Computed values

We ran r²SCAN+D3(BJ) on a 2D sheet of beta-GaS (1 ML) and found that its energy of cleavage is 0.27 J/m^2. We ran r²SCAN+D4 on a 2D sheet of 3R-GaSe (1 ML) and found that its energy of cleavage is 0.23 J/m^2. When a sheet of ScSbSe2Te (R3m) (3 layers) is calculated with PET-OMAD-S+D3(BJ) (machine-learned potential), the energy of cleavage is 1.01 J/m^2. We ran PET-OMat-S+D3(BJ) (machine-learned potential) on a sheet of BiSbSe3 (R3m) (2 layers) and found that its energy of cleavage is 0.37 J/m^2. When a 2D sheet of ReWS3Te (P2_1/m) (2 layers thick) is calculated with rVV10, the energy of cleavage is 0.49 J/m^2. We ran LDA on a 2D sheet of HgPbSe2 (R3m) (2 layers thick) and found that its energy of cleavage is 0.23 J/m^2. When a 2D sheet of MoTiPdS6 (Cm) (3 layers thick) is calculated with r²SCAN+rVV10, the energy of cleavage is 0.46 J/m^2. We ran PBE+D3(BJ) on a 2D sheet of 2H-TaS2 (P6_3/mmc) (1 ML) and found that its energy of cleavage is 0.56 J/m^2. When a sheet of BN (P-6m2) (1 layer) is calculated with LDA, the energy of cleavage is 0.16 J/m^2. We ran PBE+D3(BJ) on a 2D sheet of 2H-NbS2 (5 layers thick) and found that its energy of cleavage is 0.55 J/m^2. When a sheet of Hf2VS3Te3 (Cm) (1 layer) is calculated with rev-vdW-DF2 (remark: doubtful), the energy of cleavage is 0.36 J/m^2. When a sheet of SnBeS2 (Cm) (4 layers) is calculated with PET-OMAD-S+D3(BJ) (machine-learned potential), the energy of cleavage is 0.71 J/m^2. When a 2D sheet of AuBr (P4_2/ncm) (4 layers thick) is calculated with PET-OMAD-S+D3(BJ) (machine-learned potential), the energy of cleavage is 0.50 J/m^2. When a 2D sheet of NiFeI4 (P2_1/m) (1 ML) is calculated with rVV10, the energy of cleavage is 0.30 J/m^2. When a 2D sheet of ReMo3S8 (Cm) (2 layers thick) is calculated with PBE+D3(BJ), the energy of cleavage is 0.58 J/m^2. We ran LDA on a 2D sheet of GeBiSbTe4 (R3m) (2 layers thick) and found that its energy of cleavage is 0.38 J/m^2. When a 2D sheet of MoWSTe3 (C2/m) (1 ML) is calculated with rVV10, the energy of cleavage is 0.46 J/m^2. We ran PBE+D3(BJ) on a 2D sheet of ReMoS4 (C2/m) (2 layers thick) and found that its energy of cleavage is 0.59 J/m^2. We ran PET-OMAD-S+D3(BJ) (machine-learned potential) on a 2D sheet of Hf3S4Se2 (Cm) (2 layers thick) and found that its energy of cleavage is 0.71 J/m^2. We ran PBE+D3(BJ) on a 2D sheet of SnO (Pmn2_1) (3 layers thick) and found that its energy of cleavage is 0.41 J/m^2. When a 2D sheet of Bi2SSeTe (R3m) (2 layers thick) is calculated with SevenNet-l3i5+D3(BJ) (machine-learned potential), the energy of cleavage is 0.42 J/m^2. We ran PET-MAD-S 1.6+D3(BJ) (machine-learned potential) on a 2D sheet of 4H-PbI2 (1 ML) and found that its energy of cleavage is 0.18 J/m^2. When a 2D sheet of GeCr2SiTe6 (R3) (4 layers thick) is calculated with PBE+D3(BJ), the energy of cleavage is 0.45 J/m^2. We ran r²SCAN+D3(BJ) on a sheet of rhombohedral Sb2Te3 (R-3m) (1 layer) and found that its energy of cleavage is 0.33 J/m^2. When a 2D sheet of ReMnS4 (P-1) (2 layers thick) is calculated with PET-OMat-S+D3(BJ) (machine-learned potential), the energy of cleavage is 0.48 J/m^2. When a 2D sheet of Ge5SiP6 (Cm) (2 layers thick) is calculated with PET-OMat-S+D3(BJ) (machine-learned potential), the energy of cleavage is 0.42 J/m^2. When a 2D sheet of NbFeSe4 (Cm) (1 ML) is calculated with LDA (remark: doubtful: it includes the strain energy of another functional's geometry), the energy of cleavage is 0.22 J/m^2. We ran PBE+D3(BJ) on a sheet of Sn3Se2S4 (P-1) (2 layers) and found that its energy of cleavage is 0.34 J/m^2. When a 2D sheet of Ni2Cl3Br (C2/m) (2 layers thick) is calculated with rev-vdW-DF2, the energy of cleavage is 0.23 J/m^2. We ran r²SCAN+rVV10 on a sheet of GeSb2SeTe3 (R3m) (1 layer) (remark: doubtful: it includes the strain energy of another functional's geometry) and found that its energy of cleavage is 0.34 J/m^2. We ran PBE+D3(BJ) on a 2D sheet of Pt2VSe6 (C2/m) (2 layers thick) (remark: doubtful: the cells may differ in a second way, such as a distortion that only some of them made, so their differences needn't come from the stated change) and found that its energy of cleavage is 0.51 J/m^2. We ran LDA on a sheet of BiSbSe2Te (R3m) (3 layers) and found that its energy of cleavage is 0.33 J/m^2.